At the r2SCAN level, PON (Ima2) shows a conventional cell volume (Z = 4) of 158.8 Å³ and a volume per atom of 13.23 Å³.

According to RPBE, Co3Pd (Cmmm) has a unit cell volume of 100.0 Å³, a number of formula units Z of 2 and a volume per atom of 12.50 Å³.

According to r2SCAN+rVV10, ZrSe2O6 (P-3m1) has a unit cell volume (9 atoms) of 140.0 Å³ and a volume per atom of 15.56 Å³.

According to r2SCANh, AuCa2N (R-3m) has a cell volume V (hexagonal axes, 12 atoms) of 242.2 Å³.

According to r2SCAN+U, MoMnKF6 (Pmmm) has a cell volume V (Z = 1) of 145.3 Å³.

According to r2SCAN+D3(BJ), SnMgO2 (Pm) has a unit cell volume of 203.5 Å³, a number of formula units Z of 3 and a volume per atom of 16.95 Å³.

At the r2SCAN+rVV10 level, AlMgCa (Imma) shows a volume of the unit cell of 288.6 Å³, a number of atoms in the cell of 12 and a volume per atom of 24.05 Å³.

According to r2SCAN+rVV10, BiSbF8 (P21/m) has a unit cell volume (Z = 2) of 286.0 Å³.